Ba₃NiTe₄ (P6̄m2) by r²SCAN -> unit cell volume 371.0 Å³, number of atoms in the cell 8, volume per atom 46.37 Å³
Cs₄PbNi₃F₁₂ (R3̄m) by PBE+U -> unit cell volume (hexagonal axes) 1114 Å³, number of formula units Z 3
alpha-Ti (P63/mmc) by PBE -> unit cell volume (2 atoms) 34.81 Å³
Pd₅CuSn₆ (P3̄m1) by PET-OMat-S (machine-learned potential) -> unit cell volume (12 atoms) 245.8 Å³
La₄O₂Se₃ (C2/m) by r²SCAN -> unit cell volume 432.0 Å³, number of atoms in the cell 18
zinc-blende gallium(III) antimonide by M06-SX -> unit cell volume 228.4 Å³, number of formula units Z 4
ordered Hf₀.₅Zr₀.₅B₂ (Pmmm) by PBEsol -> unit cell volume 59.43 Å³, number of atoms in the cell 6
GeCSi6 (Cm) by PBEsol -> unit cell volume (16 atoms) 281.8 Å³, volume per atom 17.61 Å³
garnet-type Na₃Li₃Cr₂F₁₂ by r2SCAN+U -> unit cell volume 1835 Å³, number of atoms in the cell 160
AgSc4AlSe8 (P-42m) by r²SCAN -> unit cell volume (Z = 1) 405.5 Å³
LiSrBi (Pnma) by optB88-vdW -> unit cell volume (Z = 4) 344.5 Å³, volume per atom 28.71 Å³
TlCdFI₂ (P2₁/m) by vdW-DF3-opt1 -> unit cell volume 306.3 Å³, number of formula units Z 2
BaSb₂O(BO₃)₂ (P6₃/m) by r2SCAN+rVV10 -> unit cell volume 987.1 Å³, number of formula units Z 6
NaLiC₂ (Imm2) by PBEsol -> unit cell volume 119.7 Å³, number of formula units Z 2, volume per atom 14.97 Å³
Ta₃W₄ (I4/mmm) by PET-OMat-S (machine-learned potential) -> unit cell volume 237.2 Å³, number of formula units Z 2
CdGePSb (I2₁2₁2₁) by HSE06 -> unit cell volume 427.5 Å³, number of formula units Z 4
MnP-type nickel monogermanide by MACE-MPA-0 (machine-learned potential) -> unit cell volume 109.7 Å³, number of formula units Z 4
KO₃Cl phase II (R3m) by LDA -> unit cell volume (hexagonal axes) 220.1 Å³, number of atoms in the cell 15, volume per atom 14.68 Å³
CsPt₂Zn (Cmmm) by PBE -> unit cell volume (Z = 2) 233.7 Å³
Au₃Ag (Pmmn) by r²SCAN -> unit cell volume 140.4 Å³, number of atoms in the cell 8, volume per atom 17.55 Å³
silver tetrafluoroaurate (I4/mcm) by PBE+D3(BJ) -> unit cell volume 366.2 Å³, number of formula units Z 4
Rb₂Cm₃O₆ (C2/m) by r²SCAN -> unit cell volume (22 atoms) 435.4 Å³
V2Mo2O11 (Pmmn) by r²SCAN -> unit cell volume 403.8 Å³, number of atoms in the cell 30
ordered W₀.₇₅Mo₀.₂₅O₃ (Cm) by r²SCAN -> unit cell volume 449.4 Å³, number of atoms in the cell 32, volume per atom 14.04 Å³